First-principles data

[r²SCAN+rVV10] Br4KTm (space group No. 15): unit cell volume (Z = 4) = 996.2 Å³, volume per atom = 41.51 Å³
[OFR2] MoO3Sr (space group No. 74): unit cell volume = 248.8 Å³, number of atoms in the cell = 20
[DFT (r2SCAN)] Cu3IrMg2 (space group No. 166): unit cell volume (hexagonal axes, 18 atoms) = 260.3 Å³
[PET-OMat-S (machine-learned potential)] CaPt2Sn (space group No. 123): unit cell volume = 78.24 Å³, number of atoms in the cell = 4
[DFT (r2SCAN)] AlAsGa5P5 (space group No. 156): unit cell volume = 248.3 Å³, number of atoms in the cell = 12
[r²SCAN+U] GeNiO2 (space group No. 4): unit cell volume = 124.1 Å³, number of atoms in the cell = 8
[DFT (r2SCAN)] BeN2W (space group No. 186): unit cell volume (8 atoms) = 70.88 Å³
[DFT (PBE)] AlAs3In2 (space group No. 36): unit cell volume (Z = 4) = 657.5 Å³, volume per atom = 27.40 Å³
[DFT (PBE)] As2BaCoFe (space group No. 119): unit cell volume = 198.5 Å³, number of formula units Z = 2
[DFT (PBE)] BBe3 (space group No. 164): unit cell volume = 29.96 Å³, number of atoms in the cell = 4
[DFT (r2SCAN)] Al4GaIn3N8 (space group No. 8): unit cell volume = 397.0 Å³, number of formula units Z = 2
[DFT (PBE)] Al2BaHfO6 (space group No. 123): unit cell volume = 106.9 Å³, number of formula units Z = 1, volume per atom = 10.69 Å³